Computed values

trifluoramine oxide (P6_3mc, no. 186)
functional: the Bethe-Salpeter equation for an X-ray absorption spectrum (on r2SCAN's bands)
X-ray absorption cross section at the first maximum of the fluorine K edge from the Bethe–Salpeter equation: 4.45 Mb